Calculated properties

Task: estimate the r2SCAN meta-GGA result for the (010) surface of monoclinic La3Ni4Al2 intermetallic [C2/m] (top layer La3Ni4Al2, then La3Ni4Al2).
Answer: mean tensile surface stress (τ11 + τ22)/2 1.9 N/m

Q: What does r2SCAN meta-GGA give for the (100) surface of orthorhombic LaCoO3 (lanthanum cobalt oxide) [Pnma] (top layer O, then LaCoO)?
A: The mean tensile surface stress (τ11 + τ22)/2 is 0.7 N/m.